Simulation summary

CsMnO4 (space group Pnma) by r2SCAN + SOC => SOC-induced valence-band spin splitting 0.00 meV, linear spin-splitting coefficient for holes 0.00 eV Å, conduction-electron spin splitting 0.00 meV, coefficient α of the linear-in-k spin splitting in the conduction band 0.00 eV Å
Ag2CdSiTeSe3 (space group Cm) by r2SCAN + SOC => SOC-induced valence-band spin splitting 27 meV, conduction-electron spin splitting 0.00 meV, coefficient α of the linear-in-k spin splitting in the conduction band 0.34 eV Å
Rb2UHfO6 (space group Fm-3m) by r2SCAN + SOC => SOC-induced valence-band spin splitting 0.00 meV, linear spin-splitting coefficient for holes 0.00 eV Å, conduction-electron spin splitting 0.00 meV, coefficient α of the linear-in-k spin splitting in the conduction band 0.00 eV Å
Ag<sub>6</sub>AsS<sub>6</sub>Sb (space group R3, No. 146) by r2SCAN + SOC => SOC-induced valence-band spin splitting 0.00 meV, conduction-electron spin splitting 4 meV, coefficient α of the linear-in-k spin splitting in the conduction band 0.21 eV Å
Cs<sub>2</sub>FORb (space group Cmcm, No. 63) by r2SCAN + SOC => SOC-induced valence-band spin splitting 0.00 meV, linear spin-splitting coefficient for holes 0.00 eV Å, conduction-electron spin splitting 0.00 meV, coefficient α of the linear-in-k spin splitting in the conduction band 0.00 eV Å
Br<sub>2</sub>Pd<sub>2</sub>Se (space group I4<sub>1</sub>/amd, No. 141) by r2SCAN + SOC => SOC-induced valence-band spin splitting 0.00 meV, linear spin-splitting coefficient for holes 0.00 eV Å, conduction-electron spin splitting 0.00 meV, coefficient α of the linear-in-k spin splitting in the conduction band 0.00 eV Å
In<sub>2</sub>Se<sub>3</sub> (space group Cc, No. 9) by r2SCAN + SOC => SOC-induced valence-band spin splitting 0.00 meV, linear spin-splitting coefficient for holes 0.08 eV Å, conduction-electron spin splitting 0.00 meV, coefficient α of the linear-in-k spin splitting in the conduction band 0.10 eV Å
KSc(C<sub>2</sub>O<sub>4</sub>)<sub>2</sub>·2H<sub>2</sub>O (space group P6<sub>2</sub>22, No. 180) by r2SCAN + SOC => SOC-induced valence-band spin splitting 0.00 meV, conduction-electron spin splitting 0.00 meV
ClNaO<sub>2</sub>Te (space group P2<sub>1</sub>/m, No. 11) by r2SCAN + SOC => SOC-induced valence-band spin splitting 0.00 meV, linear spin-splitting coefficient for holes 0.00 eV Å, conduction-electron spin splitting 0.00 meV, coefficient α of the linear-in-k spin splitting in the conduction band 0.00 eV Å
O<sub>6</sub>Ra<sub>2</sub>ScTa (space group Fm-3m, No. 225) by r2SCAN + SOC => SOC-induced valence-band spin splitting 0.00 meV, linear spin-splitting coefficient for holes 0.00 eV Å, conduction-band split-off energy 0.18 eV, conduction-electron spin splitting 0.00 meV, coefficient α of the linear-in-k spin splitting in the conduction band 0.00 eV Å
Li<sub>2</sub>O<sub>4</sub>PbTi (space group Pmn2<sub>1</sub>, No. 31) by r2SCAN + SOC => SOC-induced valence-band spin splitting 0.00 meV, linear spin-splitting coefficient for holes 0.05 eV Å, conduction-electron spin splitting 24 meV
BaH<sub>6</sub>O<sub>6</sub>Sn (space group P2<sub>1</sub>/c, No. 14) by r2SCAN + SOC => SOC-induced valence-band spin splitting 0.00 meV, linear spin-splitting coefficient for holes 0.00 eV Å, conduction-electron spin splitting 0.00 meV, coefficient α of the linear-in-k spin splitting in the conduction band 0.00 eV Å
Ag<sub>8</sub>S<sub>6</sub>Ti (space group Pmn2<sub>1</sub>, No. 31) by r2SCAN + SOC => SOC-induced valence-band spin splitting 51 meV, conduction-electron spin splitting 0.00 meV
GaO<sub>5</sub>SbSr (space group C2/c, No. 15) by r2SCAN + SOC => SOC-induced valence-band spin splitting 0.00 meV, linear spin-splitting coefficient for holes 0.00 eV Å, conduction-electron spin splitting 0.00 meV, coefficient α of the linear-in-k spin splitting in the conduction band 0.00 eV Å
F<sub>6</sub>MgSnZn (space group P312, No. 149) by r2SCAN + SOC => SOC-induced valence-band spin splitting 0.00 meV, conduction-electron spin splitting 0.00 meV, coefficient α of the linear-in-k spin splitting in the conduction band 0.07 eV Å
C<sub>5</sub>H<sub>2</sub>F<sub>2</sub>N<sub>2</sub>O<sub>3</sub> (space group P2<sub>1</sub>/c, No. 14) by r2SCAN + SOC => SOC-induced valence-band spin splitting 0.00 meV, linear spin-splitting coefficient for holes 0.00 eV Å, conduction-electron spin splitting 0.00 meV, coefficient α of the linear-in-k spin splitting in the conduction band 0.00 eV Å
C<sub>8</sub>H<sub>10</sub>I<sub>2</sub> (space group C2/c, No. 15) by r2SCAN + SOC => SOC-induced valence-band spin splitting 0.00 meV, linear spin-splitting coefficient for holes 0.00 eV Å, conduction-electron spin splitting 0.00 meV, coefficient α of the linear-in-k spin splitting in the conduction band 0.00 eV Å
AsO<sub>5</sub>S (space group P-1, No. 2) by r2SCAN + SOC => SOC-induced valence-band spin splitting 0.00 meV, linear spin-splitting coefficient for holes 0.00 eV Å, conduction-electron spin splitting 0.00 meV, coefficient α of the linear-in-k spin splitting in the conduction band 0.00 eV Å
PtSiP (space group P21) by r2SCAN + SOC => SOC-induced valence-band spin splitting 41 meV, conduction-electron spin splitting 80 meV
AgBF<sub>4</sub>I (space group C2/m, No. 12) by r2SCAN + SOC => SOC-induced valence-band spin splitting 0.00 meV, linear spin-splitting coefficient for holes 0.00 eV Å, conduction-electron spin splitting 0.00 meV, coefficient α of the linear-in-k spin splitting in the conduction band 0.00 eV Å
Cs2RbF3 (space group Immm) by r2SCAN + SOC => SOC-induced valence-band spin splitting 0.00 meV, linear spin-splitting coefficient for holes 0.00 eV Å, conduction-electron spin splitting 0.00 meV, coefficient α of the linear-in-k spin splitting in the conduction band 0.00 eV Å
CuScTe<sub>2</sub> (space group P-42<sub>1</sub>m, No. 113) by r2SCAN + SOC => SOC-induced valence-band spin splitting 0.00 meV, linear spin-splitting coefficient for holes 0.09 eV Å, conduction-electron spin splitting 0.00 meV
Cd3In2Se3S3 (space group R3) by r2SCAN + SOC => SOC-induced valence-band spin splitting 0.00 meV, linear spin-splitting coefficient for holes 0.07 eV Å, conduction-electron spin splitting 0.00 meV
FKO<sub>5</sub>Pa<sub>2</sub> (space group P4/mmm, No. 123) by r2SCAN + SOC => SOC-induced valence-band spin splitting 0.00 meV, linear spin-splitting coefficient for holes 0.00 eV Å, conduction-electron spin splitting 0.00 meV, coefficient α of the linear-in-k spin splitting in the conduction band 0.00 eV Å
AsF<sub>6</sub>K (space group R-3, No. 148) by r2SCAN + SOC => SOC-induced valence-band spin splitting 0.00 meV, linear spin-splitting coefficient for holes 0.00 eV Å, conduction-electron spin splitting 0.00 meV, coefficient α of the linear-in-k spin splitting in the conduction band 0.00 eV Å
HK<sub>3</sub>O<sub>11</sub>S<sub>3</sub> (space group P2<sub>1</sub>/c, No. 14) by r2SCAN + SOC => SOC-induced valence-band spin splitting 0.00 meV, linear spin-splitting coefficient for holes 0.00 eV Å, conduction-electron spin splitting 0.00 meV, coefficient α of the linear-in-k spin splitting in the conduction band 0.00 eV Å
SbSi (space group C2/m, No. 12) by r2SCAN + SOC => SOC-induced valence-band spin splitting 0.00 meV, linear spin-splitting coefficient for holes 0.00 eV Å, conduction-electron spin splitting 0.00 meV, coefficient α of the linear-in-k spin splitting in the conduction band 0.00 eV Å
Cl<sub>6</sub>HgPdRb<sub>2</sub> (space group I4/mmm, No. 139) by r2SCAN + SOC => SOC-induced valence-band spin splitting 0.00 meV, linear spin-splitting coefficient for holes 0.00 eV Å, conduction-electron spin splitting 0.00 meV, coefficient α of the linear-in-k spin splitting in the conduction band 0.00 eV Å
Ca<sub>2</sub>Na<sub>3</sub>O<sub>6</sub>Pa (space group C2/m, No. 12) by r2SCAN + SOC => SOC-induced valence-band spin splitting 0.00 meV, linear spin-splitting coefficient for holes 0.00 eV Å, conduction-electron spin splitting 0.00 meV, coefficient α of the linear-in-k spin splitting in the conduction band 0.00 eV Å
ClHSr (space group P4/nmm, No. 129) by r2SCAN + SOC => SOC-induced valence-band spin splitting 0.00 meV, linear spin-splitting coefficient for holes 0.00 eV Å, conduction-electron spin splitting 0.00 meV, coefficient α of the linear-in-k spin splitting in the conduction band 0.00 eV Å
Br<sub>5</sub>Ge<sub>2</sub>Rb (space group Cmcm, No. 63) by r2SCAN + SOC => SOC-induced valence-band spin splitting 0.00 meV, linear spin-splitting coefficient for holes 0.00 eV Å, conduction-electron spin splitting 0.00 meV, coefficient α of the linear-in-k spin splitting in the conduction band 0.00 eV Å
Cl<sub>7</sub>Cs<sub>3</sub>Hg<sub>2</sub> (space group I4/mmm, No. 139) by r2SCAN + SOC => SOC-induced valence-band spin splitting 0.00 meV, linear spin-splitting coefficient for holes 0.00 eV Å, conduction-electron spin splitting 0.00 meV, coefficient α of the linear-in-k spin splitting in the conduction band 0.00 eV Å